Au3ScO6 [P-1, no. 2], Cl on the O site (ClO), site 2i at 0.24 0.69 0.15, in equilibrium with the phases into which the crystal would decompose by r²SCAN with HSE06 band edges => formation energy with the Fermi level at midgap 2.57 eV
TiRuRhGa [F-43m, no. 216], n-type conduction by HSE06 with spin–orbit coupling => thermopower S with 1e+18 carriers/cm³ at 600 K 5 μV/K, thermopower S with 1e+19 carriers/cm³ at 600 K -28 μV/K, thermopower S with 1e+20 carriers/cm³ at 600 K -206 μV/K, thermopower S with 1e+21 carriers/cm³ at 600 K -111 μV/K
LiCd2InTe4 [I-42m, no. 121], Sn on the In site (SnIn), 1 in 4 by HSE06 => computed largest energy gap near the Fermi level 0.818 eV, computed HOMO-LUMO energy gap ΔEHL 0.000 eV
AgMg2Nb2O8 [P-1] by HSE06 => magnitude of the largest Ag magnetic moment within atomic spheres 0.54 μB, magnitude of the largest O magnetic moment within atomic spheres 0.15 μB
CoPt2Pd [P4/mmm] by r²SCAN+rVV10 => atomic volume 14 Å^3/atom
Zr3O [R32, no. 155], at 600 K by r2SCAN => heat-carrier mean free path (median) 21 nm, median group velocity of heat-carrying phonons 2.8 km/s, τ_median of heat-conducting phonons 8.3 ps
Ba2Cu2SbO6 [C2/m, no. 12] by r2SCAN => ΔEf -1.8 eV atom⁻¹
Fe5Co7 [P3m1, no. 156], Mn on the Co site (MnCo) (site 7 of 7), 14.3% Mn by PBEsol (remark: doubtful) => average DOS within approximately ±0.4 eV of the Fermi level 1.347 states/eV per atom, spin polarisation of the electronic states near the Fermi level -5.43 %, total spin magnetic moment of the cell 8.171 μB, maximum site-projected spin moment 2.076 μB
SrPtIn [Pnma, no. 62] by r2SCAN => single-axis rms displacement u_rms (Sr, 298 K) 0.100 Å, single-axis rms displacement u_rms (Pt, 298 K) 0.099 Å, single-axis rms displacement u_rms (In, 298 K) 0.096 Å
Ag2HgSiSeS3 [Cm, no. 8], H interstitial defect (H_i) by a hydrogen-like model (on r²SCAN's band mass) (remark: a hydrogen-like estimate) => donor CTL below the CB minimum 0.01 eV, deepest defect level measured from the nearest band edge 0.01 eV
VHf2SeS5 [Cm, no. 8] by TM => net magnetization 0.1 μ_B/atom
MnPd2Ag [P4/mmm, no. 123], at 16 GPa by HSE06 => average DOS within approximately ±0.2 eV of the Fermi level 0.196 states/eV per atom, spin polarisation of the electronic states near the Fermi level -3.64 %, maximum site-projected spin moment 4.443 μB